Simulation summary

Y5Co4 (C2/m) was studied in r²SCAN, where its elastic constant (C44) equals 32.3 GPa, its elastic constant (C55) equals 34.9 GPa, its elastic constant (C66) equals 33.8 GPa, its elastic constant (C15) equals -0.2 GPa, its elastic constant (C25) equals 8.5 GPa and its elastic constant (C35) equals -14.8 GPa.
Within r²SCAN, FeCoSi2 (P21) is found to have a shear modulus of 145 GPa and a Young's modulus of 361 GPa.
Li2FeV(P2O7)2 (P1) was studied in r2SCAN+U, where its formation energy equals -2.5 eV per atom.
Na2AcYSe4 (P2/m) was studied in DD-RSH-CAM, where its theoretical band gap equals 3.4 eV.